Simulation summary

HSE06 hybrid DFT predicts that tetragonal Sc5AuAg4 [P4/mmm, #123] has a theoretical band gap of 0.0 eV.
r2SCAN meta-GGA gives orthorhombic Zr2TiN4 [Pbam, #55] a density of 6.02 g/cm³, an energy above competing phases of 49 meV/atom and a cohesive energy of 6.76 eV/atom.
r2SCAN meta-GGA predicts that trigonal NiIrF6 [P-31c, #163] has a volume of 12 Å³/atom.
r2SCAN+D3(BJ) gives tetragonal Ti4SnGeAs2Te4 [I-42m, #121] (at 1.5 GPa) a lowest optical phonon at the zone centre (negative if imaginary) of 73.54 cm⁻¹.
DFT (PBEsol) gives the (0001) surface of NbS [P-6m2] a surface energy of 1.3 J/m2.
HSEsol gives rhombohedral PdCrO2 [R-3m, #166] a formation energy of -1.7 eV/atom.
r2SCAN+rVV10 with HSE06 band edges predicts that MoSi2N4/Bi2Te3 bilayer has an electron barrier from the lower sheet into the upper of 1.39 eV.
r2SCAN meta-GGA predicts that tetragonal Pd9Ga2Sn [P4/mmm, #123] has a nearest neighbours (Pd–Ga) of 2.73 Å, a nearest neighbours (Pd–Pd) of 2.74 Å and a nearest neighbours (Pd–Sn) of 2.79 Å.
r2SCAN meta-GGA gives orthorhombic Ba2Au3Si [Pmm2, #25] a bulk modulus of 54 GPa.
r2SCAN meta-GGA predicts that tetragonal TiGeO4 [I-4m2, #119] (-2.4% biaxial strain in the (110) plane) (remark: without LO-TO splitting) has a highest zone-center phonon frequency of 780 cm-1.
r2SCAN meta-GGA gives tetragonal Rh4Zn2SnSi [P4/mmm, #123] an electrons per atom (filled shells, Sn 5p) of 2.9, a band centre from the Fermi level (filled shells, Sn 5p) of -4.58 eV, an electrons per atom (filled shells, Si 3p) of 2.8 and a band centre from the Fermi level (filled shells, Si 3p) of -4.87 eV.
r2SCAN meta-GGA gives tetragonal La2Pt2Au [P4/mbm, #127] a lattice constant a of 7.830 Å and a lattice constant c of 3.904 Å.